DFT results

When TiSnSe4 (Pmn2_1) is calculated with optB88-vdW, the volume of the unit cell (12 atoms) is 305.1 Å³.
When BaSnCO (P3m1) is calculated with SevenNet-0 (machine-learned potential), the volume of the unit cell is 81.37 Å³ and the number of formula units Z is 1.
We ran r2SCAN meta-GGA on ScNi2Pd4 (P2_1/m) and found that its volume of the unit cell (Z = 4) is 396.8 Å³.
We ran HSE06 hybrid DFT on AuAgBr6 (R-3) and found that its volume of the unit cell (hexagonal axes) is 712.0 Å³, its number of formula units Z is 3 and its volume per atom is 29.67 Å³.